Computed values

barium orthotitanate (Ba2TiO4) in P2_1/c, (10-1)-oriented surface / r2SCAN+rVV10 / surface energy σ: 0.84 J/m²
RbLaSe2(11-20) slab in R-3m, 4.4 Å film / hybrid DFT (HSE06) / surface energy σ: 0.43 J/m²
Cu(O2)2(011) slab in Pnnm / r2SCAN+U+rVV10 / surface energy σ: 0.56 J/m²
Nb3Ni2Si3(131) slab in Cmcm, no spin / DFT (r2SCAN) / surface energy σ: 2.26 J/m²
Cd4Se3S(100) slab in Pmn2_1 / DFT (r2SCAN) / surface energy σ: 0.35 J/m²
Cs8(SH)4(SeH)3F(011) slab in Pm / r2SCAN+rVV10 / surface energy σ: 0.22 J/m²
LiSbSe2(100) slab in Fd-3m / DFT (r2SCAN) / surface energy σ: 0.24 J/m²
Ca3Zn2Ge4(110) slab in C2/m, 11.7 Å film / WC (remark: doubtful: it includes the strain energy of another functional's geometry) / surface energy σ: 0.93 J/m²
In5SnSb3Te in C2221, (061) surface / r2SCAN+rVV10 / surface energy σ: 0.57 J/m²
yttrium fluoride (YF3) in Pm-3m, (111)-oriented surface / DFT (r2SCAN) (remark: perhaps lowered by a distortion) / surface energy σ: 0.76 J/m²
TlBiSe2 in Fd-3m, (100) surface / DFT (r2SCAN) / surface energy σ: 0.19 J/m²
Ge9C in Imm2, (100) surface, 5.8 Å film / vdW-DF2 (remark: doubtful: it includes the strain energy of another functional's geometry) / surface energy σ: 0.65 J/m²
Cu4Al4(TeO4)(SO4)7(20-1) slab in Cm / DFT (r2SCAN) / surface energy σ: 0.15 J/m²
LiPt7(331) slab in Fm-3m / DFT (r2SCAN) / surface energy σ: 1.95 J/m²
RhNi3(111) slab in Pm-3m, 4.1 Å film / vdW-DF-cx (remark: doubtful: it includes the strain energy of another functional's geometry) / surface energy σ: 2.59 J/m²
Cu4Zn3Al2 in P-3m1, (10-10) surface, 14.3 Å film / DFT (LDA) (remark: doubtful: it includes the strain energy of another functional's geometry) / surface energy σ: 1.25 J/m²
Mn3Pd(212) slab in P-4m2 / DFT (r2SCAN) / surface energy σ: 1.75 J/m²
LiSrB2(101) slab in I4/mmm / r2SCAN+rVV10 / surface energy σ: 0.38 J/m²
Ca3ZnAl3Ge2 in P-62m, (10-10) surface, 18.1 Å film / r2SCAN+SOC (remark: doubtful: it includes the strain energy of another functional's geometry) / surface energy σ: 0.95 J/m²
celestite (strontium sulfate), (001)-oriented surface, terminated by O over O and Sr / DFT (r2SCAN) / surface energy σ: 0.44 J/m²
SrGa2Sb2O7 in R32, (0001) surface / DFT (r2SCAN) / surface energy σ: 0.77 J/m²
BaAuSeF(110) slab in Cmme, terminated by half a plane of Au over BaSeF / DFT (r2SCAN) / surface energy σ: 0.52 J/m²
GeTa8TeO25(121) slab in I-4 / DFT (r2SCAN) (remark: may be polar) / surface energy σ: 1.21 J/m²
MgZnAs4(100) slab in F222 / DFT (r2SCAN) / surface energy σ: 0.60 J/m²
yttrium metaphosphate (YP3O9) in P2_1/m, (10-1)-oriented surface, terminated by 2 O over 2 O (out of P2O2), O, 2 P (out of P2O2), PO, 2 O and 2 O / DFT (r2SCAN) / surface energy σ: 0.96 J/m²
zirconium monotelluride (ZrTe) in I4_1md, (001)-oriented surface / DFT (r2SCAN) / surface energy σ: 1.24 J/m²
Ti3SiC2 in P63/mmc, (10-10) surface / DFT (r2SCAN) / surface energy σ: 2.07 J/m²
NaPb3SnV3O12 in P-3, (2-1-11) surface / DFT (r2SCAN) / surface energy σ: 0.37 J/m²
V5Co(151) slab in Cmmm / DFT (r2SCAN) / surface energy σ: 2.86 J/m²
KPtGe2 in Cmcm, (100) surface / DFT (r2SCAN) / surface energy σ: 0.46 J/m²
AgSbS(100) slab in Pnma / r2SCAN+rVV10 / surface energy σ: 0.40 J/m²
Nd3MnAlS7(11-20) slab in P6_3, terminated by Nd over NdS2 / DFT (r2SCAN) / surface energy σ: 0.81 J/m²